At the r2SCAN+rVV10 level, Pm-3m LuMg(110) on Fm-3m SrF2(111) shows a shortest nearest-neighbour distance across the interface of 2.12 Å and a dipole potential step across the interface of 1.75 eV.

At the r2SCAN+rVV10 level, P63/mmc Ru(0001) on Cmcm AgCuS(001) shows a shortest nearest-neighbour distance across the interface of 2.35 Å and a dipole potential step across the interface of 0.66 eV.

At the r2SCAN+rVV10 level, the HfS3 (001) (P2_1/m)/Si (100) (Fd-3m) interface shows a shortest nearest-neighbour distance across the interface of 2.14 Å.

At the r2SCAN+rVV10 level, P4/mmm MnAl(201) on Cmc21 Si2N2O(100) shows a shortest nearest-neighbour distance across the interface of 1.79 Å.

At the r2SCAN+rVV10 level, the PtTe2 (0001) (P-3m1)/ZrO2 (101) (P4_2/nmc) interface shows a shortest nearest-neighbour distance across the interface of 2.95 Å and a dipole potential step across the interface of -0.0871 eV.

At the r2SCAN+rVV10 level, the TiAl3 (112) (I4/mmm)/AlPO4 (10-10) (P3_121) interface shows a shortest nearest-neighbour distance across the interface of 1.94 Å and a dipole potential step across the interface of -0.62 eV.

According to r2SCAN+rVV10, the Pb (100) (Fm-3m)/SnO2 (100) (P4_2/mnm) interface has a shortest nearest-neighbour distance across the interface of 2.30 Å and a dipole potential step across the interface of -2.26 eV.

At the r2SCAN+rVV10 level, the SiO2 (101) (P4_32_12)/YNiBi (110) (F-43m) interface shows a shortest nearest-neighbour distance across the interface of 2.12 Å.

According to r2SCAN+rVV10, P63/mmc Ti(0001) on I4/mcm Fe2B(101) has a shortest nearest-neighbour distance across the interface of 2.32 Å.

At the r2SCAN+rVV10 level, the GeO2 (10-10) (P3_121)/InGaN2 (010) (Pmc2_1) [wurtzite (10-10)] interface shows a shortest nearest-neighbour distance across the interface of 1.82 Å.

At the r2SCAN+rVV10 level, Pm-3m Ba3SnO(110) on P63/mmc MoS2(0001) shows a shortest nearest-neighbour distance across the interface of 3.05 Å and a dipole potential step across the interface of -2.91 eV.

According to r2SCAN+rVV10, the YPt2 (100) (Fd-3m)/Bi2SiO5 (100) (Cmc2_1) interface has a shortest nearest-neighbour distance across the interface of 2.18 Å.

At the r2SCAN+rVV10 level, the Th (100) (Fm-3m)/LiC (011) (Immm) interface shows a shortest nearest-neighbour distance across the interface of 2.58 Å and a dipole potential step across the interface of 1.05 eV.

At the r2SCAN+rVV10 level, P4/nmm PbBrF(001) on Fd-3m Si(100) shows a shortest nearest-neighbour distance across the interface of 2.47 Å and a dipole potential step across the interface of -0.0678 eV.

At the r2SCAN+rVV10 level, the Pt (100) (Fm-3m)/BaSiO3 (001) (P2_12_12_1) interface shows a shortest nearest-neighbour distance across the interface of 2.10 Å and a dipole potential step across the interface of 2.64 eV.

At the r2SCAN+rVV10 level, I4/mmm In(001) on Pnma YF3(010) shows a shortest nearest-neighbour distance across the interface of 2.87 Å and a dipole potential step across the interface of 0.166 eV.

According to r2SCAN+rVV10, Fm-3m PbF2(110) on P3221 SiO2(10-11), fit 2 has a shortest nearest-neighbour distance across the interface of 1.59 Å.

At the r2SCAN+rVV10 level, the Hf (10-10) (P6_3/mmc)/HfZrO4 (001) (P-1) [baddeleyite (001)] interface shows a shortest nearest-neighbour distance across the interface of 2.05 Å and a dipole potential step across the interface of 0.27 eV.

According to r2SCAN+rVV10, R-3m Ti8C5(01-12) on I4/mmm TiAl3(001) has a shortest nearest-neighbour distance across the interface of 2.12 Å.

According to r2SCAN+rVV10, the Cu (100) (Fm-3m)/Gd2Ti2O7 (100) (Fd-3m) interface has a shortest nearest-neighbour distance across the interface of 1.94 Å and a dipole potential step across the interface of 0.695 eV.

According to r2SCAN+rVV10, the Mo (111) (Im-3m)/GeSe (100) (Pnma) interface has a shortest nearest-neighbour distance across the interface of 2.43 Å and a dipole potential step across the interface of -0.10 eV.

According to r2SCAN+rVV10, the Y3Ge5 (010) (Fdd2)/TmOI (001) (P4/nmm) interface has a shortest nearest-neighbour distance across the interface of 3.36 Å and a dipole potential step across the interface of 0.52 eV.

At the r2SCAN+rVV10 level, the NbO (110) (Pm-3m)/Lu2O3 (110) (Ia-3) interface shows a shortest nearest-neighbour distance across the interface of 2.03 Å and a dipole potential step across the interface of 0.68 eV.

At the r2SCAN+rVV10 level, the W (111) (Pm-3n)/Sb2Te3 (0001) (R-3m) interface shows a shortest nearest-neighbour distance across the interface of 2.77 Å and a dipole potential step across the interface of -0.26 eV.